[HSE] Cs2YAcS4 (R-3m): calculated direct band gap = 3.56 eV
[r²SCAN] SrLaCu4 (P6/mmm): total magnetic moment per atom = 0.00 μB/atom
[r²SCAN] C1 S1 Zr2 (R3m): mass per unit volume = 6.07 g cm⁻³, energy above the lowest-energy combination of other phases = 23 meV/atom, cohesive energy = 7.02 eV per atom, density of states at the Fermi level = 0.08 per eV per atom; vs experimental value: C1 S1 Zr2 (P63/mmc): density = 6.2 g/cm³
[r²SCAN] Sc3Ni2CuGa3 (P-62m), no spin: mass per unit volume = 6.23 g cm⁻³, cohesive energy = 4.38 eV per atom, density of states at the Fermi level = 0.45 per eV per atom
[r²SCAN] Cu1 K1 Na2 O2 (I4mm): mass per unit volume = 2.98 g cm⁻³, cohesive energy = 3.33 eV per atom
[GGA-PBEsol] Pb1 Sn3 Te4 (Pm-3m): E_form = -0.31 eV per atom
[r²SCAN+rVV10] O14 Rb3 V5 (P31m): mass per unit volume = 3.65 g cm⁻³, energy above the lowest-energy combination of other phases = -10 meV/atom, cohesive energy = 5.63 eV per atom
[PET-OMat, Reuss's bound at 300 K (on a structure that the potential relaxed and DFT didn't)] YbTiN2 (R-3m): MLFF Reuss bound on the bulk modulus at T = 300 K = 203 GPa
[GGA-PBEsol] Heusler LiAg2Sn (Fm-3m): E_form = -0.26 eV per atom
[r²SCAN+U] Ba1 Cs1 F6 Mo1 (F-43m): E_form = -3.31 eV per atom
[GGA-PBE] C1 Ru2 Te1 (Pmn2_1), -0.8% biaxial strain parallel to (001): calculated band gap = 0.00 eV
[GGA-PBEsol] Ga1 Ge1 Sn8 (P1): average linear CTE at 300 K from full quasi-harmonic PBEsol calculations = 6.1 ppm/°C, PBEsol thermal expansion mode cancellation ratio −α_neg/α_pos at 300 K = 37 %
[PBE0@PBE] As2 O1 Si2 (Cmc2_1): calculated band gap = 2.31 eV
[GW (G0W0 from PBEsol)] beta-NaS, +3% biaxial strain parallel to (11-20): calculated minimum direct band gap = 2.673 eV
[GGA-PBEsol] L12 LaPd3 (Pm-3m), -2.4% biaxial strain in the (001) plane: ρ(300 K) = 7.0 uOhm cm
[GGA-PBEsol] rocksalt NaI: hole eff. mass (directional harmonic avg.) = 0.730 mₑ, Hill shear modulus = 9.38 GPa, isotropic Young's modulus in the Voigt–Reuss–Hill (VRH) scheme = 23.88 GPa, C11 = 37.33 GPa, C12 = 7.69 GPa; vs experimental value: shear modulus = 8.56 GPa (rock salt, single crystal, 298 K, Hill average of single-crystal constants, ultrasonic pulse), Young's modulus = 22 GPa, C11 = 30.1 GPa (single crystal), C12 = 8.8 GPa (NaCl structure, single crystal, 298 K, adiabatic, ultrasonic)
[DFT-LDA] Al2 Cu1 Rh1 (Fm-3m): K_0 = 183 GPa
[r²SCAN] Ag1 Li1 (C2/m): mass per unit volume = 5.89 g cm⁻³, cohesive energy = 2.37 eV per atom, density of states at the Fermi level = 0.303 per eV per atom; vs experimental value: Ag1 Li1 (CsCl type, Pm-3m): density = 5.99 g/cm³
[HSE06@PBE] S2 Se4 Sn3 (Cm), atomically thin sheet, thickness of 2 layers: calculated minimum direct band gap = 1.356 eV
[r²SCAN+D3(BJ)] Hf1 S2 Ta1 Te2 (P2/m), atomically thin sheet, thickness 1 layer: cleavage energy = 0.41 J m-2
[DFT-LDA] Ga1 In1 Se4 Zn1 (I-4): average volume per atom = 23.9 Å³/atom
[PET-MAD-S 1.6 (machine-learned potential)] MoVC2 (R-3m): E_form = -0.24 eV per atom
[revTPSS] Cr1 O3 V1 (R32), +2% biaxial strain parallel to (0001) (remark: doubtful: the gap is so narrow that the bands may be crossed or inverted): calculated minimum direct band gap = 0.143 eV
[r²SCAN] Li2HgO2 (R-3m): shear modulus of elasticity = 22 GPa, E = 60 GPa
[GGA-PBEsol] Ag1 Ga2 Ti1 (P-6m2): K_0 = 114 GPa
[r²SCAN+D4] BNH2 (P3m1): E_form = -0.66 eV per atom
[r²SCAN] double perovskite Sr2ScSbO6 (P2_1/c): E_form = -2.96 eV per atom
[r²SCAN+rVV10] Bi1 Cu1 Se2 (R-3m): K_0 = 75 GPa
[HSE] Br1 In1 S1 (R3m): calculated direct band gap = 3.21 eV
[r²SCAN+rVV10 with independent particles and HSE06's gap, at 589 nm] Li2Ge3ON4 (P21): Δn at 589 nm (for hν < direct E_g) = 0.026, sub-direct-gap refractive index n(589 nm) = 2.09
[PET-OMAD-S (machine-learned potential)] cubic diamond (C), at p = 12 GPa: Hill shear modulus = 492.2 GPa, isotropic Young's modulus in the Voigt–Reuss–Hill (VRH) scheme = 1096 GPa, C11 = 1025 GPa, C12 = 195.8 GPa, C44 = 552.0 GPa, VRH Poisson's ratio = 0.113; vs experimental value: C (diamond, Fd-3m) at ambient pressure: shear modulus = 536 GPa (isotropic-solid value), Young's modulus = 1000 GPa (type IIa), C11 = 1040 GPa, C12 = 124 GPa (single crystal, 298 K), C44 = 550 GPa, Poisson's ratio = 0.07 (indenter)
[r²SCAN+rVV10] Ba4 Ge4 H1 (Pmmn): E_form = -0.72 eV per atom